Calculated properties

| compound | symmetry | theory | result |
|---|---|---|---|
| F2K | I4/mmm | PBE0 | calculated minimum vertical gap between the valence and conduction bands 5.05 eV; mass density 2.43 g/cc; signed distance to the hull of all other phases (positive above) -10 meV per atom |
| ClNO3 | P2_1 | r²SCAN | electric field gradient Vzz at the Cl site 60.58 10²¹ V/m²; ν_NQR(³⁵Cl) 59.88 MHz; ³⁵Cl quadrupolar coupling constant CQ 119.68 MHz |